Calculated properties

Q: What does DFT (r2SCAN) give for europium(II) metaborate (R3̄, no. 148) (remark: the magnetic order is undecided)?
A: The largest atom-resolved magnetic moment is 6.82 Bohr magnetons, the μ_0M_s is 0.95 T and the energy change from FM to the most stable non-FM ordering is 1 meV per magnetic atom.

Q: What does r²SCAN+U give for Cu3NiO4 (P-1)?
A: The largest atom-resolved magnetic moment is 1.62 Bohr magnetons, the μ_0M_s is 0.15 T and the energy change from FM to the most stable non-FM ordering is -35 meV per magnetic atom.

Task: estimate the DFT (r2SCAN) result for Co₆MgP₄ (P6̄m2, no. 187) (remark: the magnetic order is undecided).
Answer: largest atom-resolved magnetic moment 0.49 Bohr magnetons, μ_0M_s 0.19 T, Fermi-level spin polarization magnitude 27 % and energy change from FM to the most stable non-FM ordering 3 meV per magnetic atom

Task: estimate the r²SCAN+U result for Y2W2O7 (C2/m) (remark: the magnetic order is undecided).
Answer: largest atom-resolved magnetic moment 1.46 Bohr magnetons, μ_0M_s 0.00 T and energy change from FM to the most stable non-FM ordering -7 meV per magnetic atom

Q: What does r²SCAN+rVV10 give for Ag₂F₁₁TaXe (P1, no. 1)?
A: The largest atom-resolved magnetic moment is 0.50 Bohr magnetons, the μ_0M_s is 0.00 T and the energy change from FM to the most stable non-FM ordering is -29 meV per magnetic atom.